DFT results

[DFT (r2SCAN)] orthorhombic CuAlSeS (#24): lattice thermal conductivity along the most conductive direction at 300 K (BTE, r2SCAN) = 5.19 W m⁻¹ K⁻¹
[r2SCAN+rVV10] ZnGa4P4S (R3m): lattice thermal conductivity along the most conductive direction at 300 K (BTE, r2SCAN) = 36.10 W m⁻¹ K⁻¹
[DFT (r2SCAN)] orthorhombic LuAlO3: lattice thermal conductivity along the most conductive direction at 300 K (BTE, r2SCAN) = 11.55 W m⁻¹ K⁻¹
[r2SCAN+rVV10] wurtzite ZnS (P63mc), temperature: 300: lattice thermal conductivity along the most conductive direction at 300 K (BTE, r2SCAN) = 39.31 W m⁻¹ K⁻¹, average LTC at 300 K excluding isotope scattering, from r2SCAN Boltzmann transport calculations = 42.95 W m⁻¹ K⁻¹, 4-phonon to total scattering rate ratio for heat-carrying modes (phonon BTE, r2SCAN, 300 K) = 22.6 %, mean free path above which phonons carry half of the heat at 300 K (Boltzmann transport, r²SCAN) = 368.1 nm, aa component of the lattice thermal conductivity tensor at 300 K (BTE with r2SCAN force constants) = 38.32 W m⁻¹ K⁻¹, lattice thermal cond. κ_latt ∥ b (T = 300 K, r2SCAN, Boltzmann eq.) = 38.32 W m⁻¹ K⁻¹ [lab value: ZnS (wurtzite, P63mc): thermal conductivity = 27 W/(m K) (in the basal plane)]
[DFT (r2SCAN)] monoclinic Ca3Ga2Ge4O14 (#5): lattice thermal conductivity along the most conductive direction at 300 K (BTE, r2SCAN) = 1.62 W m⁻¹ K⁻¹
[r2SCAN+rVV10] ScSiTe3 (R-3), temperature: 300: lattice thermal conductivity along the most conductive direction at 300 K (BTE, r2SCAN) = 6.50 W m⁻¹ K⁻¹, average LTC at 300 K excluding isotope scattering, from r2SCAN Boltzmann transport calculations = 4.83 W m⁻¹ K⁻¹, 4-phonon to total scattering rate ratio for heat-carrying modes (phonon BTE, r2SCAN, 300 K) = 5.7 %, mean free path above which phonons carry half of the heat at 300 K (Boltzmann transport, r²SCAN) = 61.9 nm, aa component of the lattice thermal conductivity tensor at 300 K (BTE with r2SCAN force constants) = 6.50 W m⁻¹ K⁻¹, lattice thermal cond. κ_latt ∥ b (T = 300 K, r2SCAN, Boltzmann eq.) = 6.50 W m⁻¹ K⁻¹
[r2SCAN+rVV10] monoclinic Lu2HfS5 (#12), temperature: 300: lattice thermal conductivity along the most conductive direction at 300 K (BTE, r2SCAN) = 9.01 W m⁻¹ K⁻¹, average LTC at 300 K excluding isotope scattering, from r2SCAN Boltzmann transport calculations = 5.98 W m⁻¹ K⁻¹, 4-phonon to total scattering rate ratio for heat-carrying modes (phonon BTE, r2SCAN, 300 K) = 8.0 %, mean free path above which phonons carry half of the heat at 300 K (Boltzmann transport, r²SCAN) = 71.2 nm, aa component of the lattice thermal conductivity tensor at 300 K (BTE with r2SCAN force constants) = 2.68 W m⁻¹ K⁻¹, lattice thermal cond. κ_latt ∥ b (T = 300 K, r2SCAN, Boltzmann eq.) = 9.01 W m⁻¹ K⁻¹
[DFT (r2SCAN)] monoclinic Pd3SnO8 (#10), temperature: 300: lattice thermal conductivity along the most conductive direction at 300 K (BTE, r2SCAN) = 80.94 W m⁻¹ K⁻¹, average LTC at 300 K excluding isotope scattering, from r2SCAN Boltzmann transport calculations = 44.86 W m⁻¹ K⁻¹, 4-phonon to total scattering rate ratio for heat-carrying modes (phonon BTE, r2SCAN, 300 K) = 4.4 %, mean free path above which phonons carry half of the heat at 300 K (Boltzmann transport, r²SCAN) = 94.6 nm, aa component of the lattice thermal conductivity tensor at 300 K (BTE with r2SCAN force constants) = 16.40 W m⁻¹ K⁻¹, lattice thermal cond. κ_latt ∥ b (T = 300 K, r2SCAN, Boltzmann eq.) = 80.94 W m⁻¹ K⁻¹
[DFT (r2SCAN)] orthorhombic Zn2InPN4 (#31): lattice thermal conductivity along the most conductive direction at 300 K (BTE, r2SCAN) = 31.44 W m⁻¹ K⁻¹
[DFT (r2SCAN)] chalcopyrite Ga2AsP, temperature: 300: lattice thermal conductivity along the most conductive direction at 300 K (BTE, r2SCAN) = 41.09 W m⁻¹ K⁻¹, average LTC at 300 K excluding isotope scattering, from r2SCAN Boltzmann transport calculations = 41.82 W m⁻¹ K⁻¹, 4-phonon to total scattering rate ratio for heat-carrying modes (phonon BTE, r2SCAN, 300 K) = 8.8 %, mean free path above which phonons carry half of the heat at 300 K (Boltzmann transport, r²SCAN) = 444.5 nm, aa component of the lattice thermal conductivity tensor at 300 K (BTE with r2SCAN force constants) = 41.09 W m⁻¹ K⁻¹, lattice thermal cond. κ_latt ∥ b (T = 300 K, r2SCAN, Boltzmann eq.) = 41.09 W m⁻¹ K⁻¹ [lab value: GaP0.5As0.5 (alloy, F-43m): thermal conductivity = 0.14 W/(cm K), or 14 W/(m K) (polycrystal, 273 K, Te-, Se- or Si-doped, n = 2-4e18 cm-3)]
[DFT (r2SCAN)] Zn3MoN4 (Pmn21): lattice thermal conductivity along the most conductive direction at 300 K (BTE, r2SCAN) = 35.16 W m⁻¹ K⁻¹, r2SCAN isotope effect P = (κ_pure − κ_nat)/κ_nat on the lattice thermal conductivity at 300 K = 7.4 %
[r2SCAN+rVV10] monoclinic GeSi2S6 (#15): lattice thermal conductivity along the most conductive direction at 300 K (BTE, r2SCAN) = 4.21 W m⁻¹ K⁻¹
[r2SCAN+rVV10] Cs2Pt3Se4 (Fmmm): lattice thermal conductivity along the most conductive direction at 300 K (BTE, r2SCAN) = 2.89 W m⁻¹ K⁻¹
[r2SCAN+rVV10] AlTe (P63/mmc): lattice thermal conductivity along the most conductive direction at 300 K (BTE, r2SCAN) = 24.28 W m⁻¹ K⁻¹
[r2SCAN+rVV10] tetragonal ZnBe3Se4 (#115), temperature: 300: lattice thermal conductivity along the most conductive direction at 300 K (BTE, r2SCAN) = 31.60 W m⁻¹ K⁻¹, average LTC at 300 K excluding isotope scattering, from r2SCAN Boltzmann transport calculations = 31.24 W m⁻¹ K⁻¹, 4-phonon to total scattering rate ratio for heat-carrying modes (phonon BTE, r2SCAN, 300 K) = 7.0 %, mean free path above which phonons carry half of the heat at 300 K (Boltzmann transport, r²SCAN) = 122.1 nm, aa component of the lattice thermal conductivity tensor at 300 K (BTE with r2SCAN force constants) = 31.60 W m⁻¹ K⁻¹, lattice thermal cond. κ_latt ∥ b (T = 300 K, r2SCAN, Boltzmann eq.) = 31.60 W m⁻¹ K⁻¹
[DFT (r2SCAN)] triclinic Pb3BiNiNb3O13 (#1), temperature: 300 (remark: without scattering by spins): lattice thermal conductivity along the most conductive direction at 300 K (BTE, r2SCAN) = 1.10 W m⁻¹ K⁻¹, average LTC at 300 K excluding isotope scattering, from r2SCAN Boltzmann transport calculations = 1.05 W m⁻¹ K⁻¹, aa component of the lattice thermal conductivity tensor at 300 K (BTE with r2SCAN force constants) = 1.07 W m⁻¹ K⁻¹, lattice thermal cond. κ_latt ∥ b (T = 300 K, r2SCAN, Boltzmann eq.) = 1.02 W m⁻¹ K⁻¹, lattice contribution to the c-axis thermal conductivity at 300 K from Boltzmann transport theory at the r2SCAN level = 1.03 W m⁻¹ K⁻¹
[DFT (r2SCAN)] Cs2SnGe (I-4c2), temperature: 300: lattice thermal conductivity along the most conductive direction at 300 K (BTE, r2SCAN) = 0.21 W m⁻¹ K⁻¹, average LTC at 300 K excluding isotope scattering, from r2SCAN Boltzmann transport calculations = 0.20 W m⁻¹ K⁻¹, 4-phonon to total scattering rate ratio for heat-carrying modes (phonon BTE, r2SCAN, 300 K) = 16.4 %, mean free path above which phonons carry half of the heat at 300 K (Boltzmann transport, r²SCAN) = 9.6 nm, aa component of the lattice thermal conductivity tensor at 300 K (BTE with r2SCAN force constants) = 0.21 W m⁻¹ K⁻¹, lattice thermal cond. κ_latt ∥ b (T = 300 K, r2SCAN, Boltzmann eq.) = 0.21 W m⁻¹ K⁻¹
[DFT (r2SCAN)] Ca3PbSe4 (R-3m), temperature: 300: lattice thermal conductivity along the most conductive direction at 300 K (BTE, r2SCAN) = 2.48 W m⁻¹ K⁻¹, average LTC at 300 K excluding isotope scattering, from r2SCAN Boltzmann transport calculations = 2.26 W m⁻¹ K⁻¹, 4-phonon to total scattering rate ratio for heat-carrying modes (phonon BTE, r2SCAN, 300 K) = 12.7 %, mean free path above which phonons carry half of the heat at 300 K (Boltzmann transport, r²SCAN) = 9.6 nm, aa component of the lattice thermal conductivity tensor at 300 K (BTE with r2SCAN force constants) = 2.48 W m⁻¹ K⁻¹, lattice thermal cond. κ_latt ∥ b (T = 300 K, r2SCAN, Boltzmann eq.) = 2.48 W m⁻¹ K⁻¹
[r2SCAN+rVV10] orthorhombic GeAsSe (#52): lattice thermal conductivity along the most conductive direction at 300 K (BTE, r2SCAN) = 5.24 W m⁻¹ K⁻¹
[DFT (r2SCAN)] B3 BeS: lattice thermal conductivity along the most conductive direction at 300 K (BTE, r2SCAN) = 149.82 W m⁻¹ K⁻¹
[r2SCAN+rVV10] trigonal PoSe2 (#164), temperature: 300: lattice thermal conductivity along the most conductive direction at 300 K (BTE, r2SCAN) = 6.29 W m⁻¹ K⁻¹, average LTC at 300 K excluding isotope scattering, from r2SCAN Boltzmann transport calculations = 4.75 W m⁻¹ K⁻¹, 4-phonon to total scattering rate ratio for heat-carrying modes (phonon BTE, r2SCAN, 300 K) = 8.8 %, mean free path above which phonons carry half of the heat at 300 K (Boltzmann transport, r²SCAN) = 36.6 nm, aa component of the lattice thermal conductivity tensor at 300 K (BTE with r2SCAN force constants) = 6.29 W m⁻¹ K⁻¹, lattice thermal cond. κ_latt ∥ b (T = 300 K, r2SCAN, Boltzmann eq.) = 6.29 W m⁻¹ K⁻¹
[DFT (r2SCAN)] hexagonal YInO3 (#185): lattice thermal conductivity along the most conductive direction at 300 K (BTE, r2SCAN) = 13.32 W m⁻¹ K⁻¹
[DFT (r2SCAN)] monoclinic LaCuSe2 (#14): lattice thermal conductivity along the most conductive direction at 300 K (BTE, r2SCAN) = 1.40 W m⁻¹ K⁻¹
[DFT (r2SCAN)] tetragonal HgCd3GeTe6 (#113): lattice thermal conductivity along the most conductive direction at 300 K (BTE, r2SCAN) = 1.22 W m⁻¹ K⁻¹